At the r²SCAN+SOC level, Li2TiV2S6 [C2/m] shows a MCA constant of 0.039 MJ/m³, a magnetic anisotropy ΔE of 0.023 meV per magnetic atom, a magnetocrystalline anisotropy field μ₀H_A of 0.40 T, a κ (magnetic hardness) of 0.90, an upper limit of the energy product of 12 kJ/m³ and a spin-only magnetisation of 0.25 T.
According to r²SCAN+SOC, Mn3Pt [Pmmn] has a MCA constant of 1.84 MJ/m³ and a magnetic anisotropy ΔE of 0.22 meV per magnetic atom.